compound, space group, method, unit cell volume (Z = 1) [Å³]
FeCoNiZnN, Pmmm, r²SCAN, 53.18